DFT results

crystal & symmetry & method & remark & result \\
\hline
K2TeO4 & I4/mmm & r2SCAN+D3(BJ) & - & volume of the conventional unit cell (Z = 2) 205.2 Å³; volume per atom 14.66 Å³ \\
tetragonal Cu$_4$SnS$_4$ & I-42m, no. 121 & r2SCAN+rVV10 & - & volume of the conventional unit cell 326.9 Å³; number of atoms in the cell 18; volume per atom 18.16 Å³ \\
TiSeTe & P-3m1 & DFT-LDA & - & volume of the conventional unit cell (Z = 2) 131.6 Å³; volume per atom 21.93 Å³ \\
tetragonal Li$_3$VO$_4$ & I-42m, no. 121 & optB86b-vdW & - & volume of the conventional unit cell 170.4 Å³; number of atoms in the cell 16 \\
cubic Ga & Pa-3, no. 205 & DFT (r2SCAN) & - & volume of the conventional unit cell (8 atoms) 146.4 Å³; volume per atom 18.30 Å³ \\
tetragonal NaBTiO$_4$ & I-4, no. 82 & DFT (PBEsol) & - & volume of the conventional unit cell 178.3 Å³; number of atoms in the cell 14 \\
orthorhombic Hf$_2$Pd$_2$Au & Cmcm, no. 63 & DFT (r2SCAN) & - & volume of the conventional unit cell (20 atoms) 357.6 Å³; volume per atom 17.88 Å³ \\
tetragonal Nb$_5$Se$_2$ & I4/mmm, no. 139 & HSE06+D3(BJ) & - & volume of the conventional unit cell (Z = 2) 239.9 Å³ \\
CoWP & Pnma & MACE-MPA-0 (machine-learned potential) & - & volume of the conventional unit cell 143.6 Å³; number of atoms in the cell 12 \\
trigonal Ti$_3$NbAl$_2$N$_2$ & P3m1, no. 156 & MS1 & - & volume of the conventional unit cell 107.1 Å³; number of formula units Z 1 \\
tetragonal Ti$_2$AlSb$_3$ & P-4m2, no. 115 & DFT (r2SCAN) & - & volume of the conventional unit cell 122.3 Å³; number of atoms in the cell 6 \\
trigonal VRu$_2$NbN$_4$ & P3m1, no. 156 & DFT (r2SCAN) & - & volume of the conventional unit cell 80.12 Å³; number of atoms in the cell 8 \\
orthorhombic BaYAgTe$_3$ & Cmcm, no. 63 & DFT (r2SCAN) & - & volume of the conventional unit cell (Z = 4) 787.3 Å³ \\
BeSi2O5 & Ccc2 & DFT (r2SCAN) & - & volume of the conventional unit cell (Z = 4) 369.9 Å³; volume per atom 11.56 Å³ \\
monoclinic Mg$_2$AgInS$_4$ & Cm, no. 8 & DFT (r2SCAN) & - & volume of the conventional unit cell (16 atoms) 377.4 Å³ \\
C16H16N2O2S & P-1 & r2SCAN+rVV10 & - & volume of the conventional unit cell 695.6 Å³; number of formula units Z 2; volume per atom 9.400 Å³ \\
tetragonal ScZrSi$_2$Bi$_2$ & P4mm, no. 99 & hybrid DFT (HSE06) & - & volume of the conventional unit cell (Z = 1) 129.5 Å³ \\
monoclinic Au$_2$B$_2$STe$_2$Se & C2, no. 5 & PET-MAD-S 1.6 (machine-learned potential) & - & volume of the conventional unit cell 329.3 Å³; number of formula units Z 2 \\
Cs2NaInF6 & Fm-3m & r2SCAN0 & - & volume of the conventional unit cell 693.2 Å³; number of formula units Z 4 \\
Zn3SSe2 & P3m1 & DFT (PBEsol) & - & volume of the conventional unit cell 256.2 Å³; number of atoms in the cell 12 \\
Ta2IrRu5Si4 & I4/mmm & HISS & - & volume of the conventional unit cell (Z = 2) 317.5 Å³ \\
trigonal SiWCN & P3m1, no. 156 & AM05 & - & volume of the conventional unit cell (4 atoms) 42.95 Å³ \\
monoclinic Cu$_3$Au$_8$Ga$_2$ & P2/m, no. 10 & DFT (r2SCAN) & - & volume of the conventional unit cell (Z = 1) 224.6 Å³ \\
AgAlSnSe4 & I-4 & hybrid DFT (HSE06) & - & volume of the conventional unit cell 387.4 Å³; number of formula units Z 2; volume per atom 27.67 Å³ \\
orthorhombic CrAl$_6$ & Cmcm, no. 63 & revTPSS & - & volume of the conventional unit cell 434.6 Å³; number of atoms in the cell 28 \\
LiNbO3-type LiTaO$_3$ & - & r2SCANh & - & volume of the conventional unit cell (hexagonal axes) 313.2 Å³; number of formula units Z 6 \\
Al3N2P & P3m1 & vdW-DF3-opt2 & - & volume of the conventional unit cell 161.0 Å³; number of formula units Z 2; volume per atom 13.42 Å³ \\
tetragonal BaSrBe$_4$P$_4$ & P4/mmm, no. 123 & DFT (r2SCAN) & - & volume of the conventional unit cell 174.6 Å³; number of formula units Z 1; volume per atom 17.46 Å³ \\
rhombohedral ordered ZnSe$_{0.5}$Te$_{0.5}$ & R3m, no. 160 & SevenNet-0 (machine-learned potential) & - & volume of the conventional unit cell (hexagonal axes, 12 atoms) 318.7 Å³ \\
tetragonal InGaP$_2$ & P-4m2, no. 115 & GFN1-xTB (tight binding) & - & volume of the conventional unit cell 192.8 Å³; number of formula units Z 2 \\
TaAl & R-3m & EAM (force field) & doubtful: it relaxed to a cell whose proportions differ from the given one's by over 8% & volume of the conventional unit cell (hexagonal axes, 6 atoms) 105.4 Å³ \\
monoclinic RbLiPtTe$_2$ & P2$_1$/m, no. 11 & r2SCAN+rVV10 & - & volume of the conventional unit cell 295.8 Å³; number of formula units Z 2; volume per atom 29.58 Å³ \\